[r²SCAN+rVV10] Ba3Bi4Pt2 (No. 12): E_hull = 39 meV per atom, atomization energy per atom = 4.07 eV atom⁻¹, N(E_F) = 0.24 per eV per atom, unenhanced Sommerfeld coefficient γ = 5.13 mJ/(mol K²), mass density = 9.08 g/cm3, spin-orbit-corrected formation energy per atom = -0.802 eV atom⁻¹
[PBEsol+DMFT] Al4Mo (No. 166): electronic specific heat coefficient C_el/T = 5.575 mJ/(mol K²)
[r²SCAN+rVV10] rubidium triiodoplumbate (RbPbI3) (No. 62): vibrational entropy at 50 K = 81.0 J/(mol K), vibrational entropy at 100 K = 155.5 J/(mol K), vibrational entropy at 200 K = 238.5 J/(mol K), vibrational entropy at 298 K = 287.5 J/(mol K), vibrational entropy at 600 K = 374.5 J/(mol K), vibrational entropy at 1000 K = 438.0 J/(mol K)
[PBEsol+DMFT] ZrTaFeAl3 (R3m): electronic specific heat coefficient C_el/T = 24.942 mJ/(mol K²)
[DFT (r2SCAN)] lanthanum copper oxyselenide (LaCuOSe) (No. 129): heat capacity C_v at 50 K = 34.8 J/(mol K), heat capacity C_v at 100 K = 62.4 J/(mol K), heat capacity C_v at 200 K = 84.0 J/(mol K), heat capacity C_v at 298 K = 91.6 J/(mol K), heat capacity C_v at 600 K = 97.6 J/(mol K), heat capacity C_v at 1000 K = 98.8 J/(mol K)
[r²SCAN+rVV10] C10H16N2O8 (No. 2): vibrational entropy at 50 K = 43 J/(mol K), vibrational entropy at 100 K = 126 J/(mol K), vibrational entropy at 200 K = 270 J/(mol K), vibrational entropy at 298 K = 385 J/(mol K), vibrational entropy at 600 K = 688 J/(mol K), vibrational entropy at 1000 K = 1004 J/(mol K)
[DFT (r2SCAN)] B2Cl15Sc10 (No. 2): E_hull = 0.0 meV per atom, atomization energy per atom = 4.72 eV atom⁻¹, N(E_F) = 0.35 per eV per atom, unenhanced Sommerfeld coefficient γ = 22.1 mJ/(mol K²), mass density = 2.89 g/cm3
[PBEsol+DMFT] CaCuO2 (P4/mmm), -0.8% biaxial strain in the (110) plane: electronic specific heat coefficient C_el/T = 3.796 mJ/(mol K²)